rev-vdW-DF2 run on antiperovskite Ca3SnO finished: unit cell volume = 111.9 Å³, number of atoms in the cell = 5
DFT (PBEsol) run on Sr2SnRuO6 (space group I4/m) finished: unit cell volume = 253.4 Å³, number of formula units Z = 2
B3LYP run on BaPd(IO3)4 (space group P1) finished: unit cell volume (18 atoms) = 336.4 Å³
DFT (r2SCAN) run on La2S2Te (space group P-3m1) finished: unit cell volume (Z = 1) = 152.4 Å³
GFN1-xTB (tight binding) run on Al4AsP3 (space group P-43m, no. 215) finished: unit cell volume = 171.4 Å³, number of formula units Z = 1, volume per atom = 21.43 Å³
DFT (PBEsol) run on Ag2SnSTe2 (space group P3m1) finished: unit cell volume = 139.7 Å³, number of atoms in the cell = 6, volume per atom = 23.29 Å³
DFT (r2SCAN) run on Mn4NiPt5 (space group Pmmm, no. 47) finished: unit cell volume = 143.6 Å³, number of formula units Z = 1
DFT (PBEsol) run on InGaB2As3Sb (space group Cm, no. 8) finished: unit cell volume = 319.1 Å³, number of atoms in the cell = 16, volume per atom = 19.95 Å³
PET-MAD-S 1.6 (machine-learned potential) run on Sn4S7Se (space group R3m, no. 160) finished: unit cell volume (hexagonal axes) = 864.2 Å³, number of formula units Z = 3
r2SCAN+U run on Ac2MnMoO6 (space group P-1) finished: unit cell volume = 137.8 Å³, number of formula units Z = 1, volume per atom = 13.78 Å³
DFT (r2SCAN) run on TmNbO4 (space group C2/c, no. 15) finished: unit cell volume = 284.4 Å³, number of atoms in the cell = 24
DFT (r2SCAN) run on KSr2BiTe4 (space group P4/mmm, no. 123) finished: unit cell volume = 292.8 Å³, number of atoms in the cell = 8, volume per atom = 36.60 Å³
DFT (r2SCAN) run on RaGeF6 (space group F-43m, no. 216) finished: unit cell volume (Z = 4) = 565.8 Å³
HSE12s run on Sc3AuGa3Ge2 (space group P-62m) finished: unit cell volume = 163.2 Å³, number of formula units Z = 1
PET-OMat-S (machine-learned potential) run on Cr3Re (space group P4/mmm) finished: unit cell volume = 50.27 Å³, number of atoms in the cell = 4, volume per atom = 12.57 Å³
MACE-MPA-0 (machine-learned potential) run on YInGe2O7 (space group C2) finished: unit cell volume = 305.7 Å³, number of atoms in the cell = 22
DFT (r2SCAN) run on Rb2WCl6 (space group Fm-3m, no. 225) finished: unit cell volume = 985.6 Å³, number of atoms in the cell = 36
DFT (PBEsol) run on Ta3NbSi4C8 (space group I-4m2, no. 119) finished: unit cell volume = 391.7 Å³, number of formula units Z = 2
BLYP run on TiCo7 (space group Fm-3m, no. 225) (remark: doubtful) finished: unit cell volume = 377.8 Å³, number of atoms in the cell = 32
DFT (r2SCAN) run on Bi2Ta3S6 (space group P63/mcm, no. 193) finished: unit cell volume (22 atoms) = 499.0 Å³
hybrid DFT (HSE06) run on NbAgCo4 (space group F-43m) (remark: doubtful) finished: unit cell volume = 331.6 Å³, number of formula units Z = 4
DFT (PBEsol) run on EuCa6 (space group R-3) finished: unit cell volume (hexagonal axes) = 837.1 Å³, number of atoms in the cell = 21
PET-OMat-S (machine-learned potential) run on BaAu2 (space group Cmmm) finished: unit cell volume (Z = 2) = 176.3 Å³
DFT (PBE) run on CuVO3 (space group Im-3) finished: unit cell volume (40 atoms) = 384.8 Å³